Task: estimate the PBE result for Li2Zn (space group I4/mmm).
Answer: unit-cell volume 98.81 Å³ and number of formula units Z 2

Q: What does PBEsol give for Ag3In2GaTe6 (space group C2)?
A: The unit-cell volume is 766.4 Å³ and the number of formula units Z is 2.

Q: What does PBEsol give for GdC2 (space group I4/mmm) (remark: not the ground state)?
A: The unit-cell volume (Z = 2) is 83.76 Å³.

Q: What does PBEsol give for In2O3 (space group C2/m)?
A: The unit-cell volume is 368.5 Å³ and the number of atoms in the cell is 30.

Q: What does r2SCAN give for GaAl2BN4 (space group P21)?
A: The unit-cell volume (Z = 4) is 321.3 Å³.

Q: What does PBEsol give for antiperovskite MgCCo3 (space group Pm-3m)?
A: The unit-cell volume (5 atoms) is 51.84 Å³ and the volume per atom is 10.37 Å³.

Task: estimate the MACE-MPA-0 (machine-learned potential) result for Li2CrFeO4 (space group I-4m2).
Answer: unit-cell volume 149.2 Å³ and number of atoms in the cell 16

Task: estimate the LDA result for BaZrN2 (space group R-3m).
Answer: unit-cell volume (hexagonal axes) 184.0 Å³, number of formula units Z 3 and volume per atom 15.33 Å³

Q: What does WC give for Zr4CO3 (space group P2/m)?
A: The unit-cell volume is 97.34 Å³ and the number of formula units Z is 1.

Q: What does r2SCAN give for V11W2 (space group R-3m)?
A: The unit-cell volume (hexagonal axes, Z = 3) is 546.8 Å³.

Q: What does SevenNet-0 (machine-learned potential) give for Sr2AlTaO6 (space group P4/mmm)?
A: The unit-cell volume is 123.8 Å³, the number of formula units Z is 1 and the volume per atom is 12.38 Å³.

Task: estimate the PBEsol result for 2H-CuGaO2 (space group P63/mmc).
Answer: unit-cell volume 87.35 Å³ and number of atoms in the cell 8

Q: What does GFN1-xTB (tight binding) give for CoNi3Si8 (space group Cmmm)?
A: The unit-cell volume (Z = 2) is 349.0 Å³.

Task: estimate the r2SCAN result for Ba2WPN5 (space group P-1).
Answer: unit-cell volume 336.8 Å³, number of formula units Z 2 and volume per atom 18.71 Å³

Task: estimate the r²SCAN+rVV10 result for AcRu2As2 (space group I4/mmm).
Answer: unit-cell volume 199.2 Å³, number of formula units Z 2 and volume per atom 19.92 Å³

Q: What does PBE give for K2PtAs2 (space group Cmcm)?
A: The unit-cell volume is 626.2 Å³ and the number of atoms in the cell is 20.

Task: estimate the PET-OMat-S (machine-learned potential) result for TiRe (space group Cmmm).
Answer: unit-cell volume 61.20 Å³ and number of atoms in the cell 4

Q: What does optB88-vdW give for NiAs-type ScTe (space group P63/mmc)?
A: The unit-cell volume (Z = 2) is 103.9 Å³.

Q: What does PBEsol give for ordered In0.5Al0.5Se (space group I-42d)?
A: The unit-cell volume (16 atoms) is 422.2 Å³.

Task: estimate the LDA result for MgZn3Se4 (space group P-43m).
Answer: unit-cell volume 185.8 Å³, number of formula units Z 1 and volume per atom 23.23 Å³

Task: estimate the PET-MAD-S 1.6 (machine-learned potential) result for Au4In4Sn3Bi (space group Pm).
Answer: unit-cell volume (12 atoms) 298.3 Å³

Q: What does mBEEF give for RbBe2BO3F2 (space group R32)?
A: The unit-cell volume (hexagonal axes, Z = 3) is 345.2 Å³.

Task: estimate the HSE06 result for MgHg2Pb2Se5 (space group I-4m2).
Answer: unit-cell volume 651.6 Å³ and number of formula units Z 2

Task: estimate the PET-OMAD-S (machine-learned potential) result for CaRhGe3 (space group I4mm).
Answer: unit-cell volume 189.1 Å³ and number of formula units Z 2